Calculated properties

According to HSE06+D3, O<sub>4</sub>Ru [C2/c] has a unit cell volume (20 atoms) of 327.4 Å³ and a volume per atom of 16.37 Å³.

At the r2SCAN+U level, Rb2Sr3O4 [P-3m1] shows a cell volume V of 197.2 Å³ and a number of formula units Z of 1.